Task: estimate the r2SCAN meta-GGA result for tetragonal Pd6ZrSc (space group P4/mmm).
Answer: shear modulus μ 81.9 GPa, Young modulus 212 GPa, Poisson ratio (ν) 0.30, crystallographic density D_x 10.2 g/cm3, K 173 GPa and universal anisotropy factor A_U 0.30

Q: What does r2SCAN+U give for triclinic Tl2Mn(H2P2O7)2·2H2O (space group P-1)?
A: The shear modulus μ is 10.8 GPa, the Young modulus is 27.9 GPa, the Poisson ratio (ν) is 0.30, the crystallographic density D_x is 3.72 g/cm3, the K is 21.6 GPa and the universal anisotropy factor A_U is 2.3.